Calculated properties

| Crystal | Symmetry | Case | Functional | Result |
|---|---|---|---|---|
| hexagonal Ga3RhTa2 | No. 194 | - | r2SCAN | absorption of a small sphere in water (400 to 700 nm) 13 μm²/μm³; absorption of a small sphere in water (700 to 1350 nm) 4.8 μm²/μm³ |
| fcc Cu | - | - | r2SCAN | interband ε2 (3 eV) 6.8; interband ε2 (5 eV) 7.2 |
| monoclinic Sn4GaMg | No. 14 | - | r2SCAN | interband ε2 (0.5 eV) 212; interband ε2 (0.75 eV) 120; interband ε2 (1 eV) 86; interband ε2 (1.25 eV) 61; interband ε2 (1.5 eV) 47; interband ε2 (2 eV) 26 |
| Zr3SiO8 | I-42m | - | r2SCAN | energy of a vacancy of O in a face 5.72 eV |
| Ba2ZrTiN4 | P4mm | - | r2SCAN | gap slope with pressure -10.0 meV/GPa; calculated gap slope with log volume 1.04 eV; calculated least direct gap slope with log volume 1.02 eV; hydrostatic bulk modulus 104 GPa |
| rhombohedral BiRhMg2O6 | No. 146 | Pt-for-Rh substitution (Pt_Rh), 1 in 4 | r2SCAN | substitution energy 1.05 eV |
| Tl2AgPbBr5 | Cmc21 | - | r2SCAN+rVV10 | energy above hull 17 meV/atom; cohesive energy 2.91 eV/atom; density 6.55 g/cm³; formation energy with spin-orbit coupling -0.800 eV/atom |
| orthorhombic FeLa2N3 | No. 71 | - | r2SCAN | bulk over shear modulus 1.85; longitudinal sound speed 6.21 km/s; transverse sound speed 3.48 km/s; mean sound speed 3.87 km/s; Debye temperature 468 K; minimum lattice thermal conductivity 1.2 W/(m K) |
| LiSbTe2 | R-3m | - | PET-OMat-S (machine-learned potential) | formation energy -0.45 eV/atom |
| In0.1875Ga0.8125N/GaN on In0.375Al0.625N(10−10) | - | - | HSE06 with spin–orbit coupling | electron barrier from the first layer into the second 0.389 eV; calculated first layer's gap 2.445 eV; calculated second layer's gap 2.883 eV |
| monoclinic RuCuBr6 | No. 12 | - | r2SCAN+rVV10 | volume 26.6 Å³/atom |
| ScIrPtGa | Pmmm | - | r2SCAN | elastic constant (C11) 280 GPa; elastic constant (C12) 144 GPa; elastic constant (C13) 144 GPa; elastic constant (C22) 265 GPa; elastic constant (C23) 164 GPa; elastic constant (C33) 268 GPa |
| Fe4Pt5 | I4/mmm | - | r2SCAN | formation energy -0.25 eV/atom |
| tetragonal Ga2AuTe5 | No. 87 | - | r2SCAN | density 7.11 g/cm³; energy above competing phases 121 meV/atom; cohesive energy 2.72 eV/atom; states at Fermi level 0.28 per eV per atom |
| Cu2In2SiS6 | Cc | - | perturbation theory (r2SCAN) | electronic permittivity, as AMSET was given it 7.3 |
| tetragonal RuMnZr2 | No. 123 | - | r2SCAN | magnetic moment 0.00 μB/atom |
| Y2C electride | - | - | r2SCAN+rVV10 | interband ε2 (0.5 eV) 18; interband ε2 (0.75 eV) 13; interband ε2 (1 eV) 14; interband ε2 (1.25 eV) 8.9; interband ε2 (1.5 eV) 9.9; interband ε2 (2 eV) 10 |
| orthorhombic CuPt2Mo | No. 47 | - | r2SCAN | states at the Fermi level 0.55 per eV per atom |
| Ca2SnO4 | Imma | N on O's site, site 8h at 0 0.04 0.25, in the growth that favours it most | r2SCAN with HSE06 band edges | formation energy with Fermi level in mid gap 2.92 eV |
| orthorhombic SnNb3C | No. 63 | - | r2SCAN | volume 16.3 Å³/atom |
| monoclinic TaLaBa2O6 | No. 12 | at 5 GPa | HSE06 | longest distance from La to its first shell of neighbours 2.360 Å; change in volume -3.477 % |
| Cd7Se3Te4 | R3m | - | r2SCAN | density 5.613 g/cm³; mean distance to the nearest neighbour 2.729 Å; lattice constant a 4.511 Å; lattice constant c 77.27 Å; mean distance from the Cd site to its 4 nearest neighbours 2.764 Å |
| monoclinic MnNiLa2O6 | - | at 300 K | r2SCAN+U | lattice thermal conductivity 4.0 W/(m K); isotopically pure lattice thermal conductivity 4.0 W/(m K); lattice thermal conductivity in 100 nm grains 3.0 W/(m K); lattice thermal diffusivity 1.4 mm²/s; isochoric heat capacity 2.83 MJ/(m³ K); heat capacity weighted anharmonic linewidth percent of frequency 2.4 |
| monoclinic CuPt3Sc4 | No. 6 | - | r2SCAN | plasma frequency 3.32 eV; rms Fermi velocity 3.66 ×10⁵ m/s; resistivity times mean free path 17.4 ×10⁻¹⁶ Ω m²; lowest plasma frequency 2.52 eV; highest plasma frequency 3.98 eV; resistivity times mean free path along best axis 12.4 ×10⁻¹⁶ Ω m² |
| Ta3VIr2 | Fmm2 | - | vdW-DF3-opt1 | calculated band gap 0.00 eV |
| BaNdGaO4 | P212121 | - | r2SCAN | static dielectric constant 18.4 |
| tetragonal Ga2InAg3Se6 | No. 82 | - | r2SCAN+rVV10 | isochoric specific heat at 298 K 0.272 J/(g K) |
| orthorhombic Zn5Ru5Y2 | No. 47 | - | r2SCAN | magnetisation 0.079 T; spin polarisation at Fermi level 6 % |
| triclinic K2Fe(SO4)2·2H2O | No. 2 | - | r2SCAN+U | calculated least direct gap 3.65 eV |
| tetragonal ZnTiZr | No. 123 | - | optB86b-vdW | volume 18.0 Å³/atom |
| rhombohedral HoRbSe2 | No. 166 | - | r2SCAN+rVV10 | shear modulus 26.8 GPa; Young's modulus 66.6 GPa; Poisson ratio 0.24; density 5.71 g/cm³; hydrostatic bulk modulus 42.8 GPa; universal anisotropy index 0.70 |
| β-TeO3 | - | - | r2SCAN | electron Frohlich coupling 1.48; electron polaron binding 106 meV; electron polaron mass 0.71 m_e; hole Frohlich coupling 4.49; hole polaron binding 336 meV; hole polaron mass 15 m_e |